Computed values

LaScRu intermetallic in #129 was studied in DFT-PBEsol, where its ΔEf equals -0.32 eV per atom. sulvanite copper niobium sulfide in #215 was studied in DFT-r2SCAN (remark: signs depend on the cell's orientation), where its electro-optic coefficient r41 equals 0.73 pm/V. CrMnIr4Ga2 intermetallic in #123 was studied in DFT-r2SCAN, where its EFG Vzz (Cr) equals 1.55 ×10²¹ V/m², its Cr NQCC (absolute value) equals 5.61 MHz, its highest-frequency Cr NQR line equals 2.82 MHz and its EFG Vzz (Mn) equals 0.07 ×10²¹ V/m². Interstitial Cu in LaHPo in P-6m2 (in the growth that favours it most) was studied in r²SCAN with HSE06 band edges, where its defect formation energy ΔHD,q (q = +2, EF = EV) equals -0.79 eV, its defect formation energy ΔHD,q (q = +1, EF = EV) equals -0.60 eV and its defect formation energy ΔHD,q (q = 0, EF = EV) equals 1.61 eV. Hg2AsF3 in #2 was studied in r²SCAN+rVV10, where its ΔEf equals -1.45 eV per atom. Within DD-RSH-CAM, chromium cadmium aluminum fluoride (CrCdAlF6) in #149 is found to have a magnetization M of 0.33 μ_B/atom. UTiNb2O10 in Fddd (at 300 K) was studied in DFT-r2SCAN, where its median MFP of heat-carrying phonons equals 5.6 nm, its median group velocity of heat-carrying phonons equals 2.3 km s⁻¹ and its median τph (heat carriers) equals 3.3 ps. TaMnRhGa intermetallic in #216 was studied in DFT-HSE06, where its calculated direct band gap equals 1.41 eV, its calculated band gap including spin-orbit coupling equals 0.75 eV and its calculated minimum direct band gap with spin-orbit coupling equals 1.31 eV. Within r²SCAN+U+rVV10, tungsten(IV) chloride in #2 is found to have a maximum phonon frequency of 391 cm-1, a highest zone-centre LO frequency of 390 cm-1, a phonon band center of 187 cm-1, a Debye temperature ΘD based on the mean phonon frequency ⟨ω⟩ of 359 K, a largest gap in the vibrational density of states (VDOS) of 49 cm-1 and a zero-point energy correction of 34.8 meV per atom. orthorhombic ScGe2(010)/palmierite-type Ba3V2O8(01-12) was studied in r²SCAN+rVV10 (remark: this method failed a lab check: work of separation), where its ideal work of separation equals 1.01 J m-2. Within DFT-r2SCAN, potassium nickel phosphide (K2NiP2) in #63 is found to have a magnetization M of 0.00 μ_B/atom. Within r²SCAN+U, magnesium vanadium oxide (MgV2O4) in #1 is found to have a magnetization M of 0.14 μ_B/atom. Within r²SCAN+rVV10, C5H4AgN2O6Re in P21/c is found to have an in-plane conduction-band effective mass of 5.5 m_e, an electron density-of-states effective mass of 4.7 m_e, an effective DOS Nc (T = 300 K) of 2.5e+20 cm^-3, an energy difference between the first and second conduction bands of 0.00 eV, a mh of 3.2 m_e and an in-plane mh* of 2.1 m_e. Within DFT-HSE06, InGa3P3Sb in R3m is found to have a calculated Eg^dir of 0.329 eV. CrPd6Ga intermetallic in #123 was studied in DFT-r2SCAN, where its gallium 4p occupation number per atom equals 2.0 and its Ga 4p-band center vs. EF (occupied states) equals -3.97 eV. The (100) surface of WO3 in Pbcm (ending in half a plane of O over W, from the bulk band edges) was studied in DFT-r2SCAN, where its surface ionisation energy equals 7.99 eV.